DFT results

At the GFN1-xTB (tight binding) level, GaAlP2 (R3m) shows a conventional cell volume (hexagonal axes) of 263.0 Å³ and a number of formula units Z of 3.
According to PET-OMAD-S (machine-learned potential), BaPbSSe (R3m) has a unit cell volume (hexagonal axes) of 364.4 Å³ and a number of formula units Z of 3.